Computed values

[PET-OMAD-S (machine-learned potential)] tetragonal N2 Sr1 Ti1 in #129: unit cell volume = 113.6 Å³, number of formula units Z = 2, volume per atom = 14.20 Å³
[DFT (PBEsol)] rhombohedral Ag1 Fr3 K2 P1 Sb1 in #160: unit cell volume (hexagonal axes, Z = 3) = 915.6 Å³
[DFT (PBE)] Mg2SnGeO6 in R3: unit-cell volume (hexagonal axes) = 325.6 Å³, number of formula units Z = 3
[DFT (r2SCAN)] NbMoRhAl5 in Pmm2: unit cell volume (8 atoms) = 121.2 Å³
[DFT (PBE)] rhombohedral ordered Zr0.5Ti0.5N in #166: cell volume V (hexagonal axes) = 130.4 Å³, number of atoms in the cell = 12
[SevenNet-0 (machine-learned potential)] Ba2H3Br in P-3m1: volume of the unit cell (Z = 1) = 134.2 Å³
[PET-OMAD-S (machine-learned potential)] SnS2 in I-42d: volume of the unit cell = 328.3 Å³, number of formula units Z = 4
[DFT (r2SCAN)] monoclinic Ag3 Cu3 Ru2 in #12: unit cell volume (Z = 2) = 227.0 Å³